Calculated properties

[PET-OMat, harmonic (on a structure that the potential relaxed and DFT didn't)] HfVH₃ (P4/nmm, #129), element: H: ratio of the lowest phonon gap's upper edge to its lower (1 if there is no gap) by a learned potential = 2.93, zero-point energy by a learned potential = 151.0 meV per atom, vibrational entropy at 298 K by a learned potential = 65.5 J/(mol K), harmonic heat capacity at 298 K by a learned potential = 53.5 J/(mol K), mean frequency of H's vibrations by a learned potential = 1225 cm⁻¹
[DFT (LDA)] rock-salt LiF: mean linear thermal expansion coefficient at 300 K = 26.68 10⁻⁶/K, mean Grüneisen parameter at 300 K = 1.630, heat capacity at constant pressure at 300 K = 40.66 J/(mol K), entropy at 298.15 K = 32.14 J/(mol K) [observed: linear thermal expansion coefficient = 37 10⁻⁶/K (273 to 373 K), Grüneisen parameter = 1.64 (NaCl structure, 298 K, thermal expansion data), heat capacity = 41.6 J/(mol K) (298 K), standard entropy = 8.6 cal/(mol K) (298 K)]
[r²SCAN+rVV10, harmonic, at constant volume] GeOsSe (P2₁/c, #14), element: Ge: harmonic heat capacity at 298 K by r2SCAN = 69.3 J/(mol K)
[PBEsol, harmonic, at constant volume] delafossite CuRhO2 (R-3m): harmonic heat capacity at 298 K by PBEsol = 74.4 J/(mol K)
[PET-OMAD-S (machine-learned potential)] SrAg (P4/mmm, #123): mean linear thermal expansion coefficient at 300 K = 25.34 10⁻⁶/K, mean Grüneisen parameter at 300 K = 1.629, heat capacity at constant pressure at 300 K = 51.02 J/(mol K), entropy at 298.15 K = 101.42 J/(mol K)
[PBEsol, quasi-harmonic to first order, at constant pressure, with the electrons' part, if any] Zn₃NbN₄ (P-43m, #215): heat capacity at constant pressure at 300 K by PBEsol = 161.6 J/(mol K)
[a learned potential, harmonic, on a structure that the potential relaxed and DFT didn't] ScTi₃N₄ (I4/mmm, #139): ratio of the lowest phonon gap's upper edge to its lower (1 if there is no gap) by a learned potential = 1.15, zero-point energy by a learned potential = 75.7 meV per atom, vibrational entropy at 298 K by a learned potential = 114.4 J/(mol K)
[PBEsol, harmonic] AcRhIn5 (P4/mmm), element: In: ratio of the lowest phonon gap's upper edge to its lower (1 if there is no gap) by PBEsol = 1, zero-point energy by PBEsol = 19.2 meV per atom, vibrational entropy at 298 K by PBEsol = 314.3 J/(mol K), harmonic heat capacity at 298 K by PBEsol = 170.8 J/(mol K), mean frequency of In's vibrations by PBEsol = 99 cm⁻¹, root-mean-square displacement of In along one axis at 298 K by PBEsol = 0.109 Å